Calculated properties

Within DFT-r2SCAN, Ca3Pt2As3 (space group Cmcm, no. 63) is found to have a formation energy relative to the convex hull of 35 meV per atom, a cohesive energy of 4.43 eV atom⁻¹, a DOS at E_F of 0.24 per eV per atom, a bare electronic specific heat coefficient γ of 4.48 mJ/(mol K²), a density of 6.97 g/cm^3 and a spin-orbit-corrected formation energy per atom of -1.134 eV atom⁻¹. Within DFT-r2SCAN, Sc3Pt3CuGe2 (space group P-62m, no. 189) is found to have a formation energy relative to the convex hull of 22 meV per atom, a cohesive energy of 5.57 eV atom⁻¹, a DOS at E_F of 0.43 per eV per atom, a bare electronic specific heat coefficient γ of 9.18 mJ/(mol K²), a density of 10.31 g/cm^3 and a spin-orbit-corrected formation energy per atom of -1.028 eV atom⁻¹. Within r2SCAN+U, CuMn7(PO4)12 (space group P1, no. 1) is found to have a formation energy relative to the convex hull of 116 meV per atom, a DOS at E_F of 0.29 per eV per atom, a bare electronic specific heat coefficient γ of 46.9 mJ/(mol K²) and a density of 3.39 g/cm^3. CaCu5Ga7 (space group Imm2, no. 44) was studied in DFT-r2SCAN, where its formation energy relative to the convex hull equals 19 meV per atom, its cohesive energy equals 3.41 eV atom⁻¹, its DOS at E_F equals 0.27 per eV per atom, its bare electronic specific heat coefficient γ equals 8.2 mJ/(mol K²) and its density equals 7.29 g/cm^3. Within DFT-r2SCAN, MgAgGa6 (space group Cmmm, no. 65) is found to have a formation energy relative to the convex hull of 137 meV per atom, a cohesive energy of 2.63 eV atom⁻¹, a DOS at E_F of 0.35 per eV per atom, a bare electronic specific heat coefficient γ of 6.48 mJ/(mol K²) and a density of 6.29 g/cm^3. Within DFT-r2SCAN, NiCu3Al4 (space group P4/mmm, no. 123) is found to have a formation energy relative to the convex hull of 47 meV per atom, a cohesive energy of 4.16 eV atom⁻¹, a DOS at E_F of 0.21 per eV per atom, a bare electronic specific heat coefficient γ of 4.00 mJ/(mol K²) and a density of 5.90 g/cm^3. Nb6C2N (space group P-3m1, no. 164) was studied in DFT-r2SCAN, where its formation energy relative to the convex hull equals 5 meV per atom, its cohesive energy equals 7.25 eV atom⁻¹, its DOS at E_F equals 0.34 per eV per atom, its bare electronic specific heat coefficient γ equals 7.20 mJ/(mol K²) and its density equals 7.93 g/cm^3. Cu2OsCl6 (space group R-3, no. 148) was studied in r2SCAN+rVV10, where its formation energy relative to the convex hull equals 49 meV per atom, its cohesive energy equals 3.42 eV atom⁻¹, its DOS at E_F equals 0.15 per eV per atom, its bare electronic specific heat coefficient γ equals 3.24 mJ/(mol K²), its density equals 4.72 g/cm^3 and its spin-orbit-corrected formation energy per atom equals -0.684 eV atom⁻¹. Within DFT-r2SCAN, Mg2Ag5Ga4 (space group P-1, no. 2) is found to have a formation energy relative to the convex hull of 40 meV per atom, a cohesive energy of 2.70 eV atom⁻¹, a DOS at E_F of 0.25 per eV per atom, a bare electronic specific heat coefficient γ of 6.5 mJ/(mol K²) and a density of 7.36 g/cm^3. Within DFT-r2SCAN, FrAmO2 (space group P63/mmc, no. 194) is found to have a formation energy relative to the convex hull of 0.0 meV per atom, a DOS at E_F of 0.10 per eV per atom, a bare electronic specific heat coefficient γ of 0.92 mJ/(mol K²), a density of 10.07 g/cm^3 and a spin-orbit-corrected formation energy per atom of -2.476 eV atom⁻¹. Within DFT-r2SCAN, Ca2Pt7Si12 (space group P-3) is found to have a formation energy relative to the convex hull of 118 meV per atom, a cohesive energy of 5.32 eV atom⁻¹, a DOS at E_F of 0.26 per eV per atom, a bare electronic specific heat coefficient γ of 13.0 mJ/(mol K²), a density of 8.68 g/cm^3 and a spin-orbit-corrected formation energy per atom of -0.561 eV atom⁻¹. Ca3Ga4Al4 (space group Immm, no. 71) was studied in DFT-r2SCAN, where its formation energy relative to the convex hull equals 60 meV per atom, its cohesive energy equals 3.29 eV atom⁻¹, its DOS at E_F equals 0.25 per eV per atom, its bare electronic specific heat coefficient γ equals 6.5 mJ/(mol K²) and its density equals 3.70 g/cm^3. SnGeAsP (space group P3m1, no. 156) was studied in r2SCAN+rVV10, where its formation energy relative to the convex hull equals 105 meV per atom, its cohesive energy equals 3.49 eV atom⁻¹, its DOS at E_F equals 0.03 per eV per atom, its bare electronic specific heat coefficient γ equals 0.28 mJ/(mol K²), its density equals 5.19 g/cm^3 and its spin-orbit-corrected formation energy per atom equals 0.046 eV atom⁻¹. Pr2Co3Ge5 (space group Ibam) was studied in DFT-r2SCAN, where its formation energy relative to the convex hull equals 11 meV per atom, its DOS at E_F equals 0.52 per eV per atom, its bare electronic specific heat coefficient γ equals 12.3 mJ/(mol K²), its density equals 7.97 g/cm^3 and its total moment (4f moments not included) equals 0.91 μB per formula unit. Pd15PtIn4 (space group P4/mmm, no. 123) was studied in DFT-r2SCAN, where its formation energy relative to the convex hull equals 25 meV per atom, its cohesive energy equals 4.23 eV atom⁻¹, its DOS at E_F equals 0.88 per eV per atom, its bare electronic specific heat coefficient γ equals 41.4 mJ/(mol K²), its density equals 11.85 g/cm^3 and its spin-orbit-corrected formation energy per atom equals -0.388 eV atom⁻¹. Within DFT-r2SCAN, La2Rh4AlGe3 (space group P-4m2, no. 115) is found to have a formation energy relative to the convex hull of 60 meV per atom, a cohesive energy of 5.45 eV atom⁻¹, a DOS at E_F of 0.76 per eV per atom, a bare electronic specific heat coefficient γ of 18.0 mJ/(mol K²) and a density of 8.35 g/cm^3. Within DFT-r2SCAN, Nb5As3 (space group Pnma, no. 62) is found to have a formation energy relative to the convex hull of 4 meV per atom, a cohesive energy of 5.77 eV atom⁻¹, a DOS at E_F of 0.52 per eV per atom, a bare electronic specific heat coefficient γ of 9.84 mJ/(mol K²) and a density of 8.38 g/cm^3. When it is measured, the density is 8.46 g/cm³ (Hf5As3 type, X-ray density, X-ray diffraction). Ba3Ga2Al3 (space group P63/mmc, no. 194) was studied in DFT-r2SCAN, where its formation energy relative to the convex hull equals 0.0 meV per atom, its cohesive energy equals 3.25 eV atom⁻¹, its DOS at E_F equals 0.43 per eV per atom, its bare electronic specific heat coefficient γ equals 8.16 mJ/(mol K²) and its density equals 4.66 g/cm^3. Within r2SCAN+rVV10, BaIn2Sb (space group P4mm, no. 99) is found to have a formation energy relative to the convex hull of 77 meV per atom, a cohesive energy of 3.22 eV atom⁻¹, a DOS at E_F of 0.22 per eV per atom, a bare electronic specific heat coefficient γ of 2.12 mJ/(mol K²), a density of 6.12 g/cm^3 and a spin-orbit-corrected formation energy per atom of -0.641 eV atom⁻¹. Sc2NbMn5B2 (space group P4/mbm, no. 127) was studied in DFT-r2SCAN, where its formation energy relative to the convex hull equals 140 meV per atom, its cohesive energy equals 4.54 eV atom⁻¹, its DOS at E_F equals 0.52 per eV per atom, its bare electronic specific heat coefficient γ equals 12.3 mJ/(mol K²) and its density equals 6.03 g/cm^3. Within r2SCAN+rVV10, Ag2InSiTe4 (space group Fmm2, no. 42) is found to have a formation energy relative to the convex hull of 106 meV per atom, a cohesive energy of 3.09 eV atom⁻¹, a DOS at E_F of 0.19 per eV per atom, a bare electronic specific heat coefficient γ of 3.52 mJ/(mol K²), a density of 5.73 g/cm^3 and a spin-orbit-corrected formation energy per atom of -0.103 eV atom⁻¹. La2Pd6As (space group C2/m, no. 12) was studied in DFT-r2SCAN, where its formation energy relative to the convex hull equals 55 meV per atom, its cohesive energy equals 4.75 eV atom⁻¹, its DOS at E_F equals 0.70 per eV per atom, its bare electronic specific heat coefficient γ equals 14.85 mJ/(mol K²) and its density equals 9.59 g/cm^3. Within DFT-r2SCAN, Sc2Ni9Zn (space group P4/mmm, no. 123) is found to have a formation energy relative to the convex hull of 52 meV per atom, a cohesive energy of 4.56 eV atom⁻¹, a DOS at E_F of 0.63 per eV per atom, a bare electronic specific heat coefficient γ of 17.8 mJ/(mol K²) and a density of 7.92 g/cm^3. Ca2In2Ga (space group C2/m, no. 12) was studied in DFT-r2SCAN, where its formation energy relative to the convex hull equals 39 meV per atom, its cohesive energy equals 2.91 eV atom⁻¹, its DOS at E_F equals 0.28 per eV per atom, its bare electronic specific heat coefficient γ equals 3.35 mJ/(mol K²) and its density equals 4.70 g/cm^3.